DFT results

| formula | symmetry | method | result |
|---|---|---|---|
| monoclinic Sr$_{3}$Au$_{4}$Ga$_{2}$ | C2/m, #12 | r2SCAN | N(E$_{F}$) with SOC 0.53 per eV per atom |
| monoclinic Sr$_{2}$Ag$_{3}$Au | Cm, #8 | r2SCAN | N(E$_{F}$) with SOC 0.33 per eV per atom |
| tetragonal Ti$_{2}$TaSn | P4/mmm, #123 | r2SCAN | N(E$_{F}$) with SOC 0.64 per eV per atom |
| tetragonal VRhPt$_{2}$ | P4/mmm, #123 | r2SCAN | N(E$_{F}$) with SOC 0.97 per eV per atom; cohesive energy with SOC 5.54 eV atom⁻¹ |
| hexagonal Ca$_{2}$Pt | P$\bar{6}$2m, #189 | r2SCAN | N(E$_{F}$) with SOC 0.35 per eV per atom; cohesive energy with SOC 3.87 eV atom⁻¹ |
| SrNi4Au8 | I4/mmm | r2SCAN | N(E$_{F}$) with SOC 0.58 per eV per atom |
| hexagonal Zr$_{6}$PtSn$_{2}$ | P$\bar{6}$2m, #189 | r2SCAN | N(E$_{F}$) with SOC 0.79 per eV per atom |
| tetragonal Rh$_{2}$PdSn | I4/mmm, #139 | r2SCAN | N(E$_{F}$) with SOC 1.19 per eV per atom |
| trigonal AuSbTe | P3m1, #156 | r²SCAN+rVV10 | N(E$_{F}$) with SOC 0.38 per eV per atom |
| monoclinic Ba$_{3}$Au$_{4}$Zn$_{7}$ | C2/m, #12 | r2SCAN | N(E$_{F}$) with SOC 0.44 per eV per atom |
| Ti2Pd8Au | C2/m | r2SCAN | N(E$_{F}$) with SOC 0.58 per eV per atom |
| tetragonal Ac$_{2}$Sc$_{2}$Si$_{2}$C | I4/mmm, #139 | r2SCAN | N(E$_{F}$) with SOC 0.07 per eV per atom |
| triclinic Cu$_{4}$Au$_{3}$Ga$_{4}$ | P1, #1 | r2SCAN | N(E$_{F}$) with SOC 0.28 per eV per atom |
| Hf$_{2}$GeC MAX phase | - | r2SCAN | N(E$_{F}$) with SOC 0.35 per eV per atom |
| tetragonal CrPt$_{6}$Sb | P4/mmm, #123 | r2SCAN | N(E$_{F}$) with SOC 0.92 per eV per atom |
| tetragonal NiPt$_{3}$Zn$_{2}$ | P4/mmm, #123 | r2SCAN | N(E$_{F}$) with SOC 0.45 per eV per atom; cohesive energy with SOC 4.21 eV atom⁻¹ |